crystal & symmetry & functional & remark & total magnetic moment [μB per formula unit] \\
\hline
ScMoGe & Pnma & DFT (r2SCAN) & - & 0.00 \\
lead chromium vanadium oxide Pb2CrVO6 & P2_1/m, No. 11 & r2SCAN+U & - & 3.0 \\
calcium hexafluorosilicate (CaSiF6) & R-3m, No. 166 & r2SCAN0 & - & 0.00 \\
LiAg2 intermetallic & P-3m1, No. 164 & optB86b-vdW & - & 0.00 \\
CaSn2P2 & R-3m & r2SCAN+rVV10 & - & 0.00 \\
calcium molybdenum technetium oxide Ca2MoTc2O12 & C2/c, No. 15 & DFT (r2SCAN) & - & 0.00 \\
VPt2Al4 & R-3m & vdW-DF2 & not the ground state & 0.00 \\
Fe5Sn & P-3m1 & MS-PBEl & - & 12.44 \\